{"formula": "InGaPAs", "sg": "P3m1", "xc": "PET-OMAD-S+D3(BJ) (machine-learned potential)", "unit-cell volume [Å³]": 93.39, "number of formula units Z": 1, "volume per atom [Å³]": 23.35}
{"formula": "HfTaN2", "sg": "P63/mmc", "xc": "DFT (r2SCAN)", "unit-cell volume [Å³]": 88.40, "number of atoms in the cell": 8}
{"formula": "SnWO4 (tin(II) tungstate)", "sg": "Pnna", "xc": "hybrid DFT (HSE06)", "cell volume (Z = 4) [Å³]": 332.9, "volume per atom [Å³]": 13.87}
{"formula": "Na3TaNb2O9", "sg": "Cmmm", "xc": "SevenNet-0 (machine-learned potential)", "volume of the conventional unit cell (30 atoms) [Å³]": 384.0}
{"formula": "Au4AgIn2Sn", "sg": "Pmm2", "xc": "DFT (r2SCAN)", "volume of the conventional unit cell (8 atoms) [Å³]": 165.8, "volume per atom [Å³]": 20.73}
{"formula": "Sr3GeO5", "sg": "P-43m", "xc": "r2SCAN+rVV10", "volume of the conventional unit cell [Å³]": 148.3, "number of atoms in the cell": 9}
{"formula": "hexagonal molybdenum monophosphide", "xc": "r2SCAN+rVV10", "unit-cell volume (Z = 1) [Å³]": 28.66}
{"formula": "Fe5Ga3", "sg": "Fmm2", "xc": "DFT (r2SCAN)", "cell volume V [Å³]": 407.4, "number of atoms in the cell": 32, "volume per atom [Å³]": 12.73}